Calculated properties

CoAsP (P21/c)
functional: r²SCAN0
median energy of optical excitations: 4.155 eV

tetragonal BaKSb (P4/nmm)
functional: WC
median energy of optical excitations: 2.790 eV